formula, space group, functional, result
tetragonal La2FeCoSi2, "P-4m2, No. 115", r2SCAN, n(Co 3d) per atom summed over filled states 7.9; occupied Co 3d band center relative to the Fermi level -2.10 eV; n(Si 3p) per atom summed over filled states 3.0; occupied Si 3p band center relative to the Fermi level -2.87 eV
monoclinic Pd2PtGa8, "C2/m, No. 12", r2SCAN, n(Ga 4p) per atom summed over filled states 2.0; occupied Ga 4p band center relative to the Fermi level -4.32 eV